At the r2SCAN level, CoIr6Ga5 (Immm, no. 71) shows an energy above the ground-state hull of 0.0 meV atom⁻¹, a cohesive energy (E_coh) of 5.52 eV/atom, an electronic DOS g(EF) of 0.15 per eV per atom, a γ_band of 4.2 mJ/(mol K²), a theoretical density of 15.81 g/cc and a formation energy per atom including spin-orbit coupling of -0.353 eV/atom.
At the r2SCAN level, Ta4Mo2Ga3C3 (C2/c) shows an energy above the ground-state hull of 70 meV atom⁻¹, a cohesive energy (E_coh) of 6.64 eV/atom, an electronic DOS g(EF) of 0.41 per eV per atom, a γ_band of 11.5 mJ/(mol K²), a theoretical density of 11.57 g/cc and a formation energy per atom including spin-orbit coupling of -0.430 eV/atom.
At the r2SCAN level, MgPdCuSi (F-43m, no. 216) shows an energy above the ground-state hull of 117 meV atom⁻¹, a cohesive energy (E_coh) of 3.93 eV/atom, an electronic DOS g(EF) of 0.25 per eV per atom, a γ_band of 2.32 mJ/(mol K²) and a theoretical density of 6.68 g/cc.
At the r2SCAN level, CaMgZnGa (F-43m, no. 216) shows an energy above the ground-state hull of 80 meV atom⁻¹, a cohesive energy (E_coh) of 2.31 eV/atom, an electronic DOS g(EF) of 0.25 per eV per atom, a γ_band of 2.36 mJ/(mol K²) and a theoretical density of 4.03 g/cc.